DFT results

Mo(O2)F5 (No. 71)
functional: r2SCAN+rVV10
K: 10.8 GPa

CaAl4Se7 (No. 31)
functional: r2SCAN+rVV10
K: 23.0 GPa

Mg4Te3Se (P-4m2)
functional: r2SCAN+rVV10
K: 41.2 GPa

In2Ga3P3S3 (No. 25)
functional: DFT-r2SCAN
K: 50.8 GPa

Ag2NiCr2Se6 (C2/m)
functional: DFT-r2SCAN
K: 51.1 GPa

Ag3Mg4Mo6O24 (P-1)
functional: DFT-r2SCAN
K: 63.0 GPa

TlIn3F10 (No. 51)
functional: DFT-r2SCAN
K: 44.7 GPa

Sr11Bi10 (I4/mmm)
functional: r2SCAN+rVV10
K: 35.0 GPa

TiAs2O7 (No. 15)
functional: DFT-r2SCAN
K: 87.8 GPa

MgZnGe2O6 (No. 15)
functional: DFT-r2SCAN
K: 96.3 GPa

YIrC (No. 131)
functional: DFT-r2SCAN
K: 116 GPa

La3Bi5O12 (I-43m)
functional: DFT-r2SCAN
K: 55.6 GPa

Ruddlesden–Popper Sr3V2O7 (No. 139)
functional: r2SCAN+U
K: 146 GPa

MgAl2TeSe3 (No. 1)
functional: r2SCAN+rVV10
K: 37.6 GPa

CsYGeCl6 (No. 149)
functional: r2SCAN+rVV10
K: 12.8 GPa